First-principles data

1. LaScCo2GeSi [Imm2]: hybrid DFT (HSE06) conventional cell volume 440.0 Å³, number of atoms in the cell 24
2. In6GaAlN8 [P3m1]: GFN1-xTB (tight binding) conventional cell volume 255.9 Å³, number of formula units Z 1
3. GaHf$_3$N [Cmcm]: DFT-PBEsol conventional cell volume 320.6 Å³, number of atoms in the cell 20
4. Cu$_3$RhCa$_4$ [Pmm2]: DFT (r2SCAN) conventional cell volume (8 atoms) 185.8 Å³
5. CaLiAs [P4/nmm]: BLYP conventional cell volume (6 atoms) 177.2 Å³, volume per atom 29.53 Å³
6. CaAg4Al2 [I4/mmm]: DFT (r2SCAN) conventional cell volume 259.3 Å³, number of formula units Z 2
7. NiIrRu$_2$ [P$\bar{6}$m2]: PET-OMAD-S (machine-learned potential) conventional cell volume 51.67 Å³, number of atoms in the cell 4
8. Au$_2$Ag [Immm]: MACE-MPA-0 (machine-learned potential) conventional cell volume (Z = 2) 108.1 Å³
9. Co$_9$Rh$_2$Ir [P$\bar{6}$2m]: MACE-MPA-0 (machine-learned potential) conventional cell volume (Z = 1) 144.5 Å³
10. PtRu$_2$ [P$\bar{6}$2m]: DFT (LDA) conventional cell volume (6 atoms) 81.70 Å³, volume per atom 13.62 Å³
11. Mg$_3$CdO$_4$ [Cm]: MACE-MPA-0 (machine-learned potential) conventional cell volume 212.2 Å³, number of formula units Z 2
12. CdAl2 [Fm-3m]: DFT (r2SCAN) conventional cell volume 251.2 Å³, number of atoms in the cell 12
13. cubic Laves phase Co$_2$Zr: DFT (r2SCAN) conventional cell volume 335.8 Å³, number of formula units Z 8
14. LaC2 [Fm-3m]: HSEsol conventional cell volume 206.2 Å³, number of atoms in the cell 12
15. Fe$_2$Sr$_2$OSe$_2$F$_2$ [I4/mmm]: DFT (r2SCAN) conventional cell volume (Z = 2) 310.5 Å³, volume per atom 17.25 Å³
16. Pt$_5$MnP [P4/mmm]: DFT (r2SCAN) conventional cell volume 106.0 Å³, number of formula units Z 1, volume per atom 15.14 Å³